Calculated properties

Calculations on Fe2Ca7O9 [Cm] with r2SCAN+U (remark: the magnetic order is undecided) yield a total spin moment of 8.00 μB/formula unit.
Calculations on Cd2BaCl6 [P-31m] with r2SCAN+rVV10 yield a total spin moment of 0.00 μB/formula unit.
Calculations on L12 Ni3Fe [Pm-3m] with r²SCAN yield a total spin moment of 5.31 μB/formula unit.
Calculations on Rh2Ni5Cr [Pbam] with r²SCAN yield a total spin moment of 1.95 μB/formula unit.
Calculations on Cr2ZrB6 [P6/mmm] with r²SCAN yield a total spin moment of 0.00 μB/formula unit.
Calculations on SiNBr [P21/c] with rev-vdW-DF2 yield a total spin moment of 0.00 μB/formula unit.
Calculations on C1b RhMnSb with AM05 yield a total spin moment of 3.37 μB/formula unit.
Calculations on CaCu5-type Cu5Gd with PBEsol yield a total spin moment of 7.23 μB/formula unit.
With r²SCAN, we obtain for Pt2PdSi [Cmcm] a total spin moment of 0.00 μB/formula unit.
Calculations on RuCo3Ta2 [R-3m] with mBEEF (remark: doubtful; another spin order may be lower) yield a total spin moment of 4.60 μB/formula unit.
Calculations on SnLiNa2 [F-43m] with r²SCAN yield a total spin moment of 0.00 μB/formula unit.
Calculations on CrBaOF4 [Fdd2] with r²SCAN (remark: another spin order may be lower) yield a total spin moment of 2.00 μB/formula unit.
Calculations on ZrPd2S4 [I41/a] with r²SCAN yield a total spin moment of 0.00 μB/formula unit.
With MGGAC, we obtain for CrBiCl6 [C2] (remark: other calculations of this phase find no net moment) a total spin moment of 3.00 μB/formula unit.
Calculations on Sn2Rb6O3Br4 [P-3m1] with r2SCAN+rVV10 yield a total spin moment of 0.00 μB/formula unit.
Calculations on Au2TiYGe2 [P3m1] with AM05 yield a total spin moment of 0.00 μB/formula unit.